Simulation summary

ZrTa7C4 (Pm); DFT-PBEsol; unit cell volume (Z = 1) 167.1 Å³
rhombohedral GaB$_{4}$N$_{2}$P$_{3}$ (R3m); GFN1-xTB (tight binding); unit cell volume (hexagonal axes) 335.6 Å³; number of atoms in the cell 30
monoclinic W$_{3}$Pd$_{2}$Si$_{4}$ (tungsten palladium silicide) (C2/m); MACE-MPA-0 (machine-learned potential); unit cell volume (18 atoms) 254.6 Å³
orthorhombic intermetallic Tb$_{2}$Pt$_{3}$Al$_{5}$ (Cmc2$_{1}$); DFT-r2SCAN; unit cell volume (40 atoms) 722.4 Å³; volume per atom 18.06 Å³
C49 HfSi$_{2}$ (Cmcm); DFT-r2SCAN; volume of the conventional unit cell 194.2 Å³; number of formula units Z 4
tetragonal Ta$_{3}$Si$_{4}$ (tantalum silicide) (I4/mmm); DFT-r2SCAN; unit-cell volume (Z = 2) 211.8 Å³
BaAgO2 (Cmcm); DFT-PBEsol; unit cell volume (16 atoms) 280.2 Å³
orthorhombic Pb$_{2}$Ga$_{2}$O$_{5}$ (lead gallium oxide) (Immm); SevenNet-l3i5 (machine-learned potential); conventional cell volume 401.7 Å³; number of formula units Z 2; volume per atom 22.32 Å³
monoclinic intermetallic La$_{3}$Pt$_{2}$Cu$_{4}$ (C2/m); DFT-r2SCAN; volume of the unit cell (18 atoms) 382.0 Å³
monoclinic Cu$_{2}$H$_{3}$F$_{6}$ (C2/c); DFT-r2SCAN; cell volume 513.0 Å³; number of formula units Z 4
TiW3N4 (Pm-3m); DFT-r2SCAN; volume of the conventional unit cell 80.16 Å³; number of formula units Z 1
hexagonal intermetallic Ti$_{2}$Fe$_{3}$Al (P6$_{3}$/mmc); DFT-r2SCAN; cell volume V (12 atoms) 162.2 Å³
tetragonal Fe$_{2}$Pb$_{2}$OS$_{2}$F$_{2}$ (I4/mmm); DFT-HSE06; cell volume 302.1 Å³; number of formula units Z 2
monoclinic CrMnGeF$_{6}$ (Cc); r2SCAN+U; unit cell volume (36 atoms) 560.9 Å³
orthorhombic intermetallic Fe$_{7}$Co (Pmmm); PET-OMat-S (machine-learned potential); volume of the conventional unit cell 91.83 Å³; number of atoms in the cell 8; volume per atom 11.48 Å³
monoclinic Ba$_{2}$CaTaO$_{6}$ (barium calcium tantalum oxide) (C2/m); SevenNet-0 (machine-learned potential); unit-cell volume (20 atoms) 317.3 Å³
monoclinic AlIn$_{3}$NAs$_{3}$ (Cm); DFT-HSE06; unit cell volume (Z = 2) 366.4 Å³; volume per atom 22.90 Å³
cubic Pd6CeSb (Fm-3m, No. 225); DFT-r2SCAN; cell volume V 541.8 Å³; number of atoms in the cell 32
orthorhombic intermetallic Ag$_{7}$Zn$_{2}$Ga$_{2}$ (Imm2); PET-OMAD-S (machine-learned potential) (remark: doubtful: it relaxed to a cell whose proportions differ from the given one's by over 8%); conventional cell volume (Z = 2) 358.0 Å³; volume per atom 16.27 Å³
rhombohedral intermetallic Ti$_{2}$Cr$_{3}$Fe (R$\bar{3}$m); DFT-r2SCAN; unit cell volume (hexagonal axes) 240.5 Å³; number of formula units Z 3
orthorhombic Ba$_{2}$YInTe$_{5}$ (barium yttrium indium telluride) (Cmc2$_{1}$); SCAN; unit cell volume (36 atoms) 1331 Å³; volume per atom 36.98 Å³
monoclinic LiInW$_{2}$O$_{8}$ (lithium indium tungsten oxide) (P2); PET-OMat-S (machine-learned potential); cell volume (Z = 1) 145.8 Å³
monoclinic SrSnS$_{2}$ (strontium tin sulfide) (Cm); PET-MAD-S 1.6 (machine-learned potential); unit-cell volume 215.0 Å³; number of formula units Z 2; volume per atom 26.87 Å³
rhombohedral SbTiO$_{3}$ (R3m); MACE-MPA-0 (machine-learned potential); volume of the unit cell (hexagonal axes) 207.8 Å³; number of atoms in the cell 15; volume per atom 13.85 Å³
monoclinic intermetallic RaAg$_{2}$Au$_{4}$ (C2/c); DFT-r2SCAN; unit cell volume (140 atoms) 3182 Å³
orthorhombic Ba$_{2}$Fe$_{2}$N$_{3}$ (barium iron nitride) (Cmce); DFT-r2SCAN; unit-cell volume 511.0 Å³; number of formula units Z 4; volume per atom 18.25 Å³
orthorhombic NbV$_{3}$O$_{8}$ (niobium vanadium oxide) (Immm); r2SCAN+U; volume of the unit cell (Z = 2) 250.1 Å³
CaMnSn (P-62m); DFT-r2SCAN; volume of the unit cell (9 atoms) 220.8 Å³
orthorhombic Co$_{5}$PdHfGe$_{4}$ (cobalt palladium hafnium germanide) (Amm2); DFT-PBEsol; conventional cell volume (Z = 2) 286.5 Å³
hexagonal Lu$_{3}$Mn$_{3}$Ga$_{2}$Si (lutetium manganese gallium silicide) (P$\bar{6}$); DFT-PBEsol; unit cell volume 155.0 Å³; number of atoms in the cell 9
monoclinic Pd$_{5}$PtB$_{4}$ (palladium platinum boride) (C2); DFT-PBEsol; unit cell volume (Z = 2) 236.5 Å³
CuMnO3 (R-3); PBE+U; conventional cell volume (hexagonal axes, Z = 6) 301.8 Å³